First-principles data

GaMo4S8 (F-43m) was studied in revTPSS, where its formation energy equals -0.79 eV atom⁻¹. Within r2SCAN+rVV10 shifted to the HSE06 gap, Hg2NaRbBr6 (R-3) is found to have a long-wavelength limit of the optical refractive index n_∞ of 1.86, an ion-clamped dielectric constant of 3.46, a n(589 nm) of 1.93, a birefringence Δn at long wavelengths of 0.030, a Δn at 589 nm of 0.041 and an Abbe number of 17. C13H16N2O5 (P-1) was studied in DFT-HSE06, where its calculated smallest direct gap equals 3.45 eV and its calculated band-gap energy (incl. SOC) equals 3.45 eV. Ca5Ni2Sb (I4/mcm) was studied in DFT-r2SCAN, where its bulk elastic modulus equals 38 GPa. Within r2SCAN+rVV10, Rb2Mg3SiAs4 (C222) is found to have an average volume per atom of 26.5 Å³/atom. NbI4 (Cmc2_1) was studied in r2SCAN+rVV10, where its shortest Nb–I distance equals 2.71 angstrom. Holes in Au2SrP4 (Fddd) was studied in HSE06 + SOC, where its peak thermoelectric power factor per relaxation time at 300 K equals 15 ×10¹⁰ W/(m K² s), its peak thermoelectric power factor per relaxation time at 600 K equals 29 ×10¹⁰ W/(m K² s) and its peak thermoelectric power factor per relaxation time at 900 K equals 41 ×10¹⁰ W/(m K² s). Within DFT-r2SCAN, InPd4MgSc2 (P4/mmm) is found to have an unscreened Drude plasma frequency ħω_p of 5.65 eV, a lowest principal unscreened plasma frequency of 5.52 eV, a lowest plasmon energy of 11.56 eV, a −ε_1/ε_2 at 633 nm of 0.28, a solar absorptance of an opaque sample of 36 % and a daylight transmission at 10 nm thickness of 47 %. PuU2Li3S6 (C2/m) was studied in DFT-r2SCAN, where its formation energy equals -1.79 eV atom⁻¹. GaMn3 (Fm-3m) was studied in DFT-r2SCAN, where its average Mn Bader charge equals 0.22 e and its average Ga Bader charge equals -0.66 e. BaSr(SO4)2 (P-3m1) was studied in DFT-r2SCAN, where its effective mass of electrons equals 0.70 mₑ. Within r2SCAN + SOC, delafossite NbCuN2 (remark: The undoped crystal's own electrons and holes change the coefficient by 10 μV/K or more up to 10¹⁸ per cm³ at 600 K and up to 10¹⁹ at 900 K, and the second set's often at heavier doping and lower temperature too. Those values hang on the gap, and on giving electrons and holes the same relaxation time. r2SCAN usually makes a gap too narrow. HSE06 gives these bands a gap of 1.12 eV) is found to have an undoped electrical conductivity over relaxation time along the a axis at 300 K of 0.00059 ×10¹⁸ per Ω m s, an undoped electrical conductivity over relaxation time along the a axis at 600 K of 0.10 ×10¹⁸ per Ω m s, an undoped electrical conductivity over relaxation time along the a axis at 900 K of 0.80 ×10¹⁸ per Ω m s, a conductivity-to-relaxation-time ratio (undoped, c direction, 300 K) of 0.00036 ×10¹⁸ per Ω m s, a conductivity-to-relaxation-time ratio (undoped, c direction, 600 K) of 0.067 ×10¹⁸ per Ω m s and a conductivity-to-relaxation-time ratio (undoped, c direction, 900 K) of 0.58 ×10¹⁸ per Ω m s.